Calculated properties

| Formula | Symmetry | Functional | Total magnetic moment [μB/formula unit] |
|---|---|---|---|
| Ba3Cu4Sb4 | C2/m, #12 | r2SCAN meta-GGA | 0.00 |